First-principles data

formula	symmetry	system	method	remark	result
Hf3N4O2Zr	Amm2	-	MACE-MPA-0 (machine-learned potential)	-	formation energy from the elements -2.26 eV per atom
LiSrHfNbO6	F-43m	-	DFT-PBEsol	doubtful	hole effective mass m_h* harmonically averaged over directions 1.464 m₀
AlBCu2S4	I-4	hole carriers	HSE06+SOC	-	peak relaxation-time-normalized power factor at 300 K 23 ×10¹⁰ W/(m K² s); peak relaxation-time-normalized power factor at 600 K 50 ×10¹⁰ W/(m K² s); peak relaxation-time-normalized power factor at 900 K 61 ×10¹⁰ W/(m K² s)
Cr2MoO8	Cmm2	-	r2SCAN+U+rVV10	-	computed minimum direct energy gap 1.23 eV